crystal  symmetry  system  theory  harmonic heat capacity at 298 K by r2SCAN [J/(mol K)]  expt.
perovskite BiInO₃  Pna2₁, orthorhombic  -  r2SCAN, harmonic, at constant volume  104.5  -
MnFe₂Co₃  P4/mmm, tetragonal  -  r2SCAN, harmonic, at constant volume  133.8  -
Sc₃TiAs₄  R3̄m, rhombohedral  -  r2SCAN, harmonic, at constant volume  185.6  -
ScRuP  P6̄2m, hexagonal  -  r2SCAN, harmonic, at constant volume  66.3  -
scheelite-type ScVO₄  -  -  r2SCAN, harmonic, at constant volume  108.6  -
ScAl₂N₃  Cmc2₁, orthorhombic  -  r2SCAN, harmonic, at constant volume  97.2  -
ordered Mg₀.₂₅Zn₀.₇₅S  C2, monoclinic  -  r2SCAN, harmonic, at constant volume  45.4  -
ZrPt4Ga6  P-6m2  -  r2SCAN, harmonic, at constant volume  263  -
Fe8Al18Si5  R-3  -  r2SCAN, harmonic, at constant volume  657  -
AgInS₂  P3m1, trigonal  element: Ag  r2SCAN+rVV10, harmonic, at constant volume  93.2  -
Na₃Au₂Sn  Fmm2, orthorhombic  -  r2SCAN, harmonic, at constant volume  145.2  -
β-Si3N4  P63/m  -  r2SCAN, harmonic, at constant volume  91.0  heat capacity = 98 J/(mol K) (ceramic, hot-pressed, Si3N4 > 95%)
BiHg₈Cd₇O₁₆  C2/m, monoclinic  -  r2SCAN, harmonic, at constant volume  691  -
CaF₂  Pnma, orthorhombic  -  r2SCAN, harmonic, at constant volume  65.1  CaF2 (Fm-3m): heat capacity = 67.03 J/(mol K)
rocksalt HfN  Fm3̄m, cubic  -  r2SCAN+rVV10, harmonic, at constant volume  39.6  heat capacity = 40.4 J/(mol K)
Ba₂InTaO₆  Fm3̄m, cubic  -  r2SCAN, harmonic, at constant volume  206  -
Ga₂TeSe₂  I4₁md, tetragonal  -  r2SCAN+rVV10, harmonic, at constant volume  118.0  -
MgIn₂N₂  R3̄m, rhombohedral  -  r2SCAN, harmonic, at constant volume  103.5  -
MoZn  Fd-3m  -  r2SCAN, harmonic, at constant volume  46.8  -
Ta₂Se  P4/nmm, tetragonal  -  r2SCAN+rVV10, harmonic, at constant volume  71.7  -
Na₂Sn₄O₉  P3̄c1, trigonal  element: Na  r2SCAN+rVV10, harmonic, at constant volume  286  -
Be2SiO4  I-42d  -  r2SCAN, harmonic, at constant volume  94.5  Be2SiO4 (phenakite, R-3): heat capacity = 95.8 J/(mol K) (298 K)
Ca₂AlSbO₆  P2₁/c, monoclinic  -  r2SCAN, harmonic, at constant volume  187  -
AlAsO4  I-4  -  r2SCAN+rVV10, harmonic, at constant volume  99.0  -